MgTa2N3 (No. 193), dilute limit of F doping
functional: r2SCAN
N-site substitutional solution enthalpy of F: -1.61 eV
E_sol(F_N) at the solubility limit: 4.14 eV
volume change per F atom substituting for N: 4.0 Å³